Simulation summary

Formula  Symmetry  Case  Functional  Remark  Mean Fermi velocity [10⁵ m/s]
1T-palladium diselenide  #164  -  r2SCAN-L  doubtful  4.641
AuCu3-type Sn₃Y  -  -  r2SCAN  -  7.629
Rh₃V  #221  +1.6% biaxial strain in the (001) plane  HSE06  -  7.245
HfCu2Zn  P4/mmm  -  LDA  doubtful  3.907